DFT results

Calculations on Zr8Ti (Pmmm) with r²SCAN yield a ΔH_f of 0.02 eV/atom.
Calculations on Mg₂TiH₆ (I4/mmm) with r²SCAN yield a ΔH_f of 0.00 eV/atom.
Calculations on ScFe₂Si₂ (I4/mmm) with PBE yield a ΔH_f of -0.62 eV/atom.
Calculations on Y3Cu4Ge4 (Immm) with r²SCAN yield a ΔH_f of -0.69 eV/atom.
With r2SCAN+rVV10, we obtain for Rb₂Ag₂SiS₄ (Fddd) a ΔH_f of -0.92 eV/atom.
With r²SCAN, we obtain for LiMnP (Pnma) a ΔH_f of -0.75 eV/atom.
With PBEsol+D3(BJ), we obtain for AlIn₂GaAs₂P₂ (Pmm2) (remark: doubtful: it includes the strain energy of another functional's geometry) a ΔH_f of -0.24 eV/atom.
With rSCAN, we obtain for MoP₂ (P6/mmm) (remark: doubtful: it includes the strain energy of another functional's geometry) a ΔH_f of 0.54 eV/atom.
Calculations on BaSrMg2Se4 (Cm) with r2SCAN+rVV10 yield a ΔH_f of -1.88 eV/atom.
Calculations on Ti₃B₂N₂ (R-3m) with PBE yield a ΔH_f of -1.41 eV/atom.
As measured, TiS2 (hexagonal, P-3m1) has a formation enthalpy of -407.1 kJ/mol (298 K). Calculations on TiS2 (I41/amd) with PBE (remark: doubtful: it includes the strain energy of another functional's geometry) yield a ΔH_f of -1.14 eV/atom.
Calculations on Rb₂NaInF₆ (Fm-3m) with HSE06 yield a ΔH_f of -2.85 eV/atom.
With r2SCAN+D4, we obtain for BiHgO2Br (P21/m) a ΔH_f of -0.94 eV/atom.
With r²SCAN, we obtain for NaCuZnS₂ (P2/m) a ΔH_f of -0.86 eV/atom.
With r2SCAN+SOC, we obtain for TaMoN₂ (P6₃/mmc) a ΔH_f of -0.89 eV/atom.
With r2SCAN+rVV10, we obtain for Zn2F5 (Immm) a ΔH_f of -2.15 eV/atom.